r2SCAN+rVV10 shifted to the HSE06 gap run on Cs₃Cu₂I₅ (space group Pnma) finished: n(0) = 1.90, high-frequency dielectric constant = 3.59, 589 nm refractive index = 1.95, optical birefringence (λ → ∞) = 0.035, optical anisotropy Δn (589 nm) = 0.041, Abbe number = 23
r2SCAN+U+rVV10 run on Rb3MnBr5 (space group I4/mcm) finished: energy above the convex hull = 13 meV atom⁻¹, density = 3.81 g cm⁻³
r2SCAN with HSE06 band edges run on Ca5SeS4 (space group C2/m), S vacancy, site 4i at 0.4 0 0.1, in the growth that favours it most (remark: further charges may be stable) finished: E_f(q = +2, E_F = E_VBM) = -3.71 eV, E_f(q = +1, E_F = E_VBM) = -2.16 eV, E_f(q = 0, E_F = E_VBM) = 0.49 eV
DFT-r2SCAN run on NbCuGe (space group I4/mmm) finished: reflectance at 450 nm = 46 %, reflectance at 550 nm = 51 %, reflectance at 633 nm = 53 %, reflectance at 650 nm = 53 %
the study of a defect (r2SCAN+rVV10, against HSE06's band edges, with one trapped carrier's self-interaction removed) run on Ba₄Pt₂HfTiO₁₂ (space group P3̄m1), K substitutional on Ba finished: ΔE_f of the defect at midgap under optimal growth conditions for its formation = -0.45 eV
HSE06+SOC run on CuScHfS₄ (space group Imma), electrons finished: maximum PF/τ at 300 K with a Seebeck coefficient of at least 100 μV/K in magnitude = 2.1 ×10¹⁰ W/(m K² s), maximum PF/τ at 600 K with a Seebeck coefficient of at least 100 μV/K in magnitude = 5.9 ×10¹⁰ W/(m K² s), maximum PF/τ at 900 K with a Seebeck coefficient of at least 100 μV/K in magnitude = 26 ×10¹⁰ W/(m K² s)
r2SCAN+U run on Rb₃UF₇ (space group Cm) finished: theoretical direct gap E_g^dir = 2.05 eV, theoretical E_gap with SO coupling = 1.85 eV
PET-OMat-S (machine-learned potential) run on Sr6AlGaO2 (space group P4/mmm), P4/mmm order with 67% unlike pairs finished: total energy with respect to the Fm3̄m-ordered phase = 0.027 meV atom⁻¹
r2SCAN with HSE06 band edges run on Cu₆TaNbSe₈ (space group F4̄3m), W substitutional on Nb, at the chemical potential limit most favorable to the defect (remark: further charges may be stable) finished: E_f(q = +1, E_F = E_VBM) = -0.92 eV, E_f(q = -1, E_F = E_VBM) = 2.81 eV
r2SCAN+U+rVV10 run on Ni₃V₂O₈ (nickel orthovanadate) (space group Cmce), (131)-oriented surface finished: surface energy = 1.36 J/m2
DFT-r2SCAN run on NbIr3 on AlN(000-1) finished: interfacial energy = 2.55 J/m2
DFT-r2SCAN run on YNiGaAl₃ (space group Cmcm) finished: G = 63.6 GPa, Young modulus = 157 GPa, Poisson ratio (ν) = 0.23, density = 4.86 g cm⁻³, K = 98.4 GPa, universal anisotropy index (5G_V/G_R + K_V/K_R − 6) = 0.37
r2SCAN+U+rVV10 run on KMgVBr₆ (space group C2/c) finished: electron DOS mass m_de = 5.4 mₑ, effective density of states in the conduction band at 300 K = 3.1e+20 cm⁻³, gap to the next-higher conduction band in the same spin channel = 0.00 eV, energy distance to the bottom of the conduction band of opposite spin = 1.25 eV, effective mass of a hole (m*_h) = 10 mₑ, DOS effective mass m*_DOS (holes) = 8.0 mₑ
r2SCAN+rVV10 run on NaHoCl₄ (space group P2/c) finished: electron effective mass at 4° from the c axis = 1.1 mₑ, electron effective mass along b = 2.1 mₑ, effective mass of conduction electrons along a direction inclined 4° to the reciprocal lattice vector a* = 3.2 mₑ
r2SCAN+rVV10 run on PaHI₂ (space group R3m) finished: magnetic moment at the Pa site = 1.19 μ_B
DFT-r2SCAN run on BaAuIn2Sn (space group Imm2) finished: DOS at the Fermi level = 0.41 per eV per atom